Calculated properties

When cuprite Cu₂O is calculated with DFT-r2SCAN, the unit cell volume is 76.54 Å³ and the number of atoms in the cell is 6.
We ran DFT-r2SCAN on NbRu₃ in P6₃/mmc, #194 and found that its unit cell volume (Z = 2) is 116.2 Å³ and its volume per atom is 14.52 Å³.